Calculated properties

Calculations on an intermetallic CaBi2(131) slab (Cmcm, orthorhombic) with r2SCAN+rVV10 yield a work function of 3.96 eV.
With r²SCAN, we obtain for BaLaNi2As2 (barium lanthanum nickel arsenide) (P-3m1, trigonal) a Ba 5p orbital occupancy per atom of 6.0, a band center ε_5p − EF of occupied Ba states of -13.57 eV, a La 5d orbital occupancy per atom of 2.1, a La 4f orbital occupancy per atom of 0.2, a band center ε_4f − EF of occupied La states of -1.58 eV and a Ni 3d orbital occupancy per atom of 9.0.
With PET-OMat-S (machine-learned potential), we obtain for Pt6ZnSb (platinum zinc antimonide) (P4/mmm, tetragonal) (+2.4% biaxial (001) strain at constant perpendicular cell length) an energy difference ΔE with respect to the unstrained lattice of 21.75 meV/atom and a mean in-plane normal stress in the tension-positive convention of 8.514 GPa.
With r²SCAN, we obtain for CaZn(AsO4)(OH) (P212121) a static relative permittivity of 10.7.